Calculated properties

orthorhombic ZrZn5 [Cmmm]
functional: r2SCAN meta-GGA
cell volume: 187.6 Å³
number of atoms in the cell: 12
volume per atom: 15.63 Å³

kesterite Cu2CdGeS4 [I-4]
functional: r²SCAN+rVV10
unit cell volume: 313.5 Å³
number of atoms in the cell: 16
volume per atom: 19.59 Å³

trigonal Hf4Sb2AsP [P-3m1]
functional: HSE06 hybrid DFT
volume of the conventional unit cell (8 atoms): 167.9 Å³
volume per atom: 20.99 Å³

hexagonal Hf4AuZnN2 [P-6m2]
functional: r2SCAN meta-GGA
volume of the conventional unit cell (Z = 1): 125.5 Å³

rhombohedral In2GaAlO6 [R-3]
functional: HSE06 hybrid DFT
volume of the unit cell (hexagonal axes, 30 atoms): 314.9 Å³

cubic Sr2MgWO6 (strontium magnesium tungstate) [Fm-3m]
functional: DFT (PBEsol)
cell volume V (Z = 4): 492.2 Å³
volume per atom: 12.30 Å³

cubic Rb2HgAsI6 [Fm-3m]
functional: r²SCAN+rVV10
unit-cell volume: 1632 Å³
number of atoms in the cell: 40
volume per atom: 40.81 Å³

tetragonal Ba2RuHgN [P4/mmm]
functional: r²SCAN+SOC
unit cell volume (Z = 1): 128.8 Å³

orthorhombic Hf2NbSi2Ge [Cmmm]
functional: r²SCAN+SOC
cell volume: 206.3 Å³
number of atoms in the cell: 12
volume per atom: 17.19 Å³

Ti2SO [Imm2]
functional: SevenNet-0 (machine-learned potential)
unit cell volume: 102.6 Å³
number of atoms in the cell: 8

monoclinic Ag3AlGa2O6 [C2/m]
functional: DFT (PBEsol)
conventional cell volume (24 atoms): 261.2 Å³

trigonal Ta3NbW2C3 [P3m1]
functional: optB86b-vdW
cell volume (Z = 1): 120.5 Å³

BaPdAs [P-6m2]
functional: DFT-LDA
volume of the unit cell (3 atoms): 74.21 Å³

trigonal NdCu2BS4 [P3121]
functional: r2SCAN meta-GGA
volume of the conventional unit cell (Z = 3): 418.1 Å³
volume per atom: 17.42 Å³

Ca2Al2Se5 [P-3m1]
functional: DFT-LDA
conventional cell volume (Z = 1): 223.0 Å³

FeSe [Pnma]
functional: DFT-LDA
unit cell volume: 105.8 Å³
number of atoms in the cell: 8